First-principles data

Crystal & Space group & Functional & Result \\
\hline
TiMo3 & R-3m & SevenNet-0 (machine-learned potential) & unit cell volume (hexagonal axes) 191.7 Å³; number of formula units Z 3 \\
Ir$_2$OS$_3$ & R3m, rhombohedral & r2SCAN+rVV10 & volume of the unit cell (hexagonal axes, Z = 3) 285.3 Å³; volume per atom 15.85 Å³ \\
OsTl$_2$ & I4/mmm, tetragonal & PET-OMAD-S (machine-learned potential) & unit cell volume 126.1 Å³; number of formula units Z 2 \\
CaSnSeO$_6$ & P312, trigonal & GGA-PBEsol & unit-cell volume 113.4 Å³; number of formula units Z 1; volume per atom 12.60 Å³ \\
Ta$_3$W$_4$Mo & P4/mmm, tetragonal & r2SCAN meta-GGA & volume of the unit cell 132.2 Å³; number of atoms in the cell 8 \\
Zn4SSeTe2 & R3m & r2SCAN meta-GGA & unit-cell volume (hexagonal axes) 594.6 Å³; number of formula units Z 3 \\
Sc$_4$SiGeO$_{10}$ & I$\bar{4}$m2, tetragonal & r2SCAN meta-GGA & unit cell volume (32 atoms) 411.7 Å³ \\
β-GeTe & - & GGA-PBE & cell volume (Z = 4) 221.2 Å³ \\
orthorhombic NaH$_2$N & - & r2SCAN meta-GGA & unit-cell volume (Z = 16) 719.9 Å³ \\
KCo2Te2 & Cmmm & r2SCAN meta-GGA & unit cell volume (20 atoms) 505.6 Å³ \\
LaPtGe$_3$ & Fmm2, orthorhombic & r2SCAN meta-GGA & volume of the unit cell (20 atoms) 405.6 Å³ \\
Bi$_2$Hf$_{25}$Zr$_{13}$Ge$_{12}$O$_{104}$ & I$\bar{4}$, tetragonal & r2SCAN meta-GGA & cell volume V 3435 Å³; number of formula units Z 2 \\
Mn$_2$AsCl & P$\bar{6}$m2, hexagonal & MACE-MPA-0 (machine-learned potential) & cell volume 77.01 Å³; number of formula units Z 1 \\
NaBiSe2 & R-3m & GGA-PBEsol & unit cell volume (hexagonal axes, Z = 3) 316.7 Å³ \\
Cs$_4$PtO$_4$ & C2/m, monoclinic & SevenNet-0 (machine-learned potential) & unit cell volume (Z = 2) 470.9 Å³; volume per atom 26.16 Å³ \\
AlCdPt$_2$In$_2$ & P$\bar{4}$m2, tetragonal & PET-OMAD-S (machine-learned potential) & conventional cell volume 122.8 Å³; number of formula units Z 1; volume per atom 20.46 Å³ \\
InMo$_3$N$_5$ & Amm2, orthorhombic & r2SCAN meta-GGA & unit cell volume 874.1 Å³; number of atoms in the cell 72 \\
Nb6IrAl & Pm-3 & HSE12 & unit cell volume 135.5 Å³; number of atoms in the cell 8 \\
BaAuSi & P$\bar{6}$m2, hexagonal & PET-OMat-S (machine-learned potential) & unit-cell volume (3 atoms) 82.78 Å³; volume per atom 27.59 Å³ \\
Hf$_2$Ta$_3$Pt & R$\bar{3}$m, rhombohedral & GGA-PBEsol & unit cell volume (hexagonal axes, Z = 3) 337.0 Å³ \\
Cs$_2$Hg$_6$Te$_7$ & P4$_2$nm, tetragonal & r2SCAN+rVV10 & unit cell volume 1130 Å³; number of formula units Z 2 \\
LaEuZnTaO$_6$ & Pc, monoclinic & r2SCAN meta-GGA & unit cell volume (20 atoms) 255.4 Å³ \\
Ag$_3$Ir(CN)$_6$ & C2/m, monoclinic & r2SCAN meta-GGA & volume of the unit cell 563.2 Å³; number of atoms in the cell 32 \\
CuIn$_2$AsS$_2$ & I$\bar{4}$m2, tetragonal & DFT-LDA & unit cell volume (12 atoms) 270.0 Å³ \\